Q: What does SOGGA give for CeCoNiP2 (cerium cobalt nickel phosphide) (space group P4/nmm) (remark: doubtful: it includes the strain energy of another functional's geometry)?
A: The heat of formation is -1.17 eV per atom.

Task: estimate the r2SCAN+SOC result for MgY2Zn2Cd2 intermetallic (space group P-1) (P-1-ordered, unlike-pair fraction 43%) (remark: doubtful: it includes the strain energy of another functional's geometry).
Answer: heat of formation -0.32 eV per atom

Task: estimate the GGA-PBEsol result for Ba2GaNbO6 (barium gallium niobium oxide) (space group Fm-3m).
Answer: heat of formation -2.78 eV per atom

Task: estimate the GGA-PBEsol result for Pt4Pd4Ga (space group I4/mmm).
Answer: heat of formation -0.24 eV per atom

Q: What does optB88-vdW give for SrMg6Al2 intermetallic (space group P4/mmm)?
A: The heat of formation is -0.13 eV per atom.

Task: estimate the MACE-MPA-0 (machine-learned potential) result for SmSnO (space group P4/nmm).
Answer: heat of formation -2.26 eV per atom

Task: estimate the HSE06+D3(BJ) result for C7H4Br2Se (space group P2_1/m).
Answer: heat of formation 0.17 eV per atom

Q: What does GGA-PBEsol give for Cu4Zn2SiGeS4Te4 (space group Amm2)?
A: The heat of formation is -0.28 eV per atom.

Task: estimate the r2SCAN meta-GGA result for LaPdAuSn2 intermetallic (space group I-4m2).
Answer: heat of formation -0.73 eV per atom

Q: What does GGA-PBEsol give for In3GaS4Te2 (space group P1)?
A: The heat of formation is -0.45 eV per atom.

Task: estimate the r2SCAN+rVV10 result for DyHS (space group P-6m2).
Answer: heat of formation -1.84 eV per atom

Task: estimate the r2SCAN+rVV10 result for TaCu3Po4 (space group P-43m).
Answer: heat of formation -0.03 eV per atom

Q: What does r2SCAN meta-GGA give for LiSc3Te4 (lithium scandium telluride) (space group I4/mmm)?
A: The heat of formation is -1.33 eV per atom.

Task: estimate the r2SCAN meta-GGA result for Os3O5(OH) (space group Pmn2_1).
Answer: heat of formation -0.89 eV per atom

Q: What does r2SCAN meta-GGA give for YMgGa (space group P63/mmc)?
A: The heat of formation is -0.52 eV per atom.

Q: What does r2SCAN+rVV10 give for CoAuTe4 (cobalt gold telluride) (space group P2/m)?
A: The heat of formation is -0.13 eV per atom.

Q: What does optB86b-vdW give for yttrium disilicide (YSi2) (space group P6/mmm)?
A: The heat of formation is -0.56 eV per atom.

Task: estimate the GGA-PBEsol result for Ag2GeS3 (space group Cmc2_1).
Answer: heat of formation -0.23 eV per atom
Experiment gives it a formation enthalpy of -198 kJ/mol, or -0.342 eV/atom (298 K, EMF).

Q: What does HSE06+D3(BJ) give for TiSnTaS6 (space group P3m1)?
A: The heat of formation is -1.12 eV per atom.

Q: What does r2SCAN meta-GGA give for Mg14SiBi (space group P-6m2)?
A: The heat of formation is 0.01 eV per atom.

Task: estimate the r2SCAN meta-GGA result for La3Co4Ge4 (lanthanum cobalt germanide) (space group I4/mmm).
Answer: heat of formation -0.55 eV per atom

Task: estimate the r2SCAN+SOC result for CaAgGa3 intermetallic (space group I-4m2).
Answer: heat of formation -0.41 eV per atom

Task: estimate the r2SCAN meta-GGA result for InGa8Al2 (space group C2/m).
Answer: heat of formation 0.11 eV per atom

Q: What does DFT-LDA give for Nb4Se3S3 (space group Pm) (remark: doubtful: it includes the strain energy of another functional's geometry)?
A: The heat of formation is -1.10 eV per atom.

Task: estimate the r2SCAN+rVV10 result for Mg3O2S (space group C2/m).
Answer: heat of formation -2.50 eV per atom

Task: estimate the PBEsol+D3(BJ) result for C6H22F4N2Sn (space group P-1) (remark: doubtful: it includes the strain energy of another functional's geometry).
Answer: heat of formation -0.59 eV per atom

Q: What does r2SCAN meta-GGA give for RuRh2Al8 intermetallic (space group Immm)?
A: The heat of formation is -0.66 eV per atom.

Q: What does r2SCAN+U+rVV10 give for Na2LiCuBr5 (sodium lithium copper bromide) (space group Cmc2_1)?
A: The heat of formation is -1.28 eV per atom.

Task: estimate the PET-OMAD-S (machine-learned potential) result for Rb4KH5 (rubidium potassium hydride) (space group R-3m).
Answer: heat of formation -0.19 eV per atom

Task: estimate the r2SCAN-L result for Cs2AgVS4 (cesium silver vanadium sulfide) (space group Fddd).
Answer: heat of formation -1.14 eV per atom

Q: What does r2SCAN+rVV10 give for Sr9C28O6 (space group P-3)?
A: The heat of formation is -0.83 eV per atom.

Task: estimate the r2SCAN meta-GGA result for Zn2In2Sn intermetallic (space group P2/m).
Answer: heat of formation 0.12 eV per atom